GaAs/InAlP (50% In) heterostructure (substrate: In0.5Al0.5P(001)) | HSE06 + SOC | electron barrier from the first layer into the second: 0.158 eV | hole barrier from the first layer into the second: 0.783 eV | calculated first layer's gap: 1.25 eV | calculated second layer's gap: 2.19 eV; vs measured: the interface of GaAs with In0.5Al0.5P: conduction band offset = 0.31 eV (In0.5Al0.5P's edge is the higher), valence band offset = 0.62 eV (GaAs's edge is the higher)
Ti6Sn2C (Fm-3m) | r2SCAN | volume: 16.3 Å³ per atom
CsCl-type thallium(I) bromide (Pm-3m) | rev-vdW-DF2 | lattice constant a: 3.974 Å; vs measured: a = 3.978 Å (cubic)
cubic SrCu3O4 (Pm-3n) | HSE06 | sizes of the largest moments within atomic spheres (Cu): 0.67 μB